formula & symmetry & theory & remark & result \\
\hline
Hf6AlP2 & #189 & r2SCAN+rVV10 & - & net magnetic moment 0.00 μB/formula unit \\
CrIrAu2 & #123 & LDA & another spin order may be lower & magnetic moment 3.20 μB per formula unit \\
CeFeB2 & #62 & r²SCAN & - & total magnetic moment 0.00 μB per formula unit \\
K2ZnSnSe4 & #121 & r²SCAN & - & total spin moment 0.00 μB/formula unit \\
potassium metaantimonate (KSbO3) & #214 & r²SCAN & - & total magnetic moment 0.00 μB per formula unit \\
Zr9Mo4B & P63/mmc & r²SCAN & - & total magnetic moment 0.00 μB per formula unit \\
TiFeS2 & #164 & PBE & - & net moment 2.19 μB/formula unit \\
Ga2TeSe & #186 & HSE06+D3 & - & total magnetic moment 0.00 μB/formula unit \\
Cd3In2S6 & #156 & r2SCAN+rVV10 & - & total magnetic moment 0.00 μB per formula unit \\
W4Pt2C3 & #194 & r²SCAN & - & magnetic moment per formula unit 0.00 μB \\
NiGa & #198 & r²SCAN & - & magnetic moment 0.00 μB/formula unit \\
DyGaAl & #187 & r²SCAN & 4f moments left out & total magnetic moment per formula unit 0.00 μB \\
(N2)(N2O4) & #136 & r2SCAN+rVV10 & - & net magnetic moment 0.00 μB per formula unit \\
ScTi2N3 & I4/mmm & r²SCAN & - & magnetic moment per formula unit 0.00 μB \\
VPd2Al & #225 & r²SCAN & not the ground state & magnetic moment 2.38 μB/formula unit \\
SrAg2GeS4 & I-42m & r²SCAN & - & M_tot per f.u. 0.00 μB \\
D022 VNi3 & - & r²SCAN & - & net moment per formula unit 0.00 μB \\
Bi2ZrO5 & #62 & r²SCAN & - & total magnetic moment 0.00 μB per formula unit \\
SbO(PO4) & #15 & HSE06 & - & magnetic moment 0.00 μB/formula unit \\
CrCoPd2 & P4/mmm & HSE06 & doubtful: it relaxed to a cell whose proportions differ from the given one's by over 8%; another spin order may be lower & total magnetic moment per formula unit 6.59 μB \\
TaFeB & Pnma & r²SCAN & - & total magnetic moment per formula unit 1.93 μB \\
Y3O4 & #166 & r²SCAN & - & total magnetic moment 0.00 μB/formula unit \\
Y2ZnFeO6 & P21/c & r2SCAN+U & - & net moment per formula unit 4.0 μB \\
Lu2Ir2Ge & #71 & r2SCAN+rVV10 & - & magnetic moment 0.00 μB/formula unit \\